## Fe2As (iron arsenide) (P-62m), (20-21) slab
r²SCAN results
work function: 4.6 eV

## YGa4BN6 (P3m1)
HSE06 results
mean electron mass: 0.25 m_e